First-principles data

[r²SCAN] V15RuP64 in C2: magnetic moment = 3.00 μB per formula unit
[DFT-LDA] red bronze KMo3O9: net magnetic moment = 0.00 μB per formula unit
[r²SCAN] CaMg2Pd4 in I4/mmm: total magnetic moment per formula unit = 0.00 μB
[r²SCAN] tetragonal MnCo2Al3 in P4/mmm: magnetic moment = 0.00 μB/formula unit
[r²SCAN] cubic MnZn in Pm-3m (remark: other calculations of this phase find no net moment): net moment = 3.66 μB per formula unit
[GGA-PBEsol] monoclinic MoVPt2S8 in P2 (remark: another spin order may be lower): magnetic moment = 0.91 μB/formula unit
[GGA-PBEsol] orthorhombic LiAgS in Cmme: net magnetic moment per formula unit = 0.00 μB
[r2SCAN+rVV10] monoclinic ZnRuF7 in C2/c: net moment per formula unit = 0.00 μB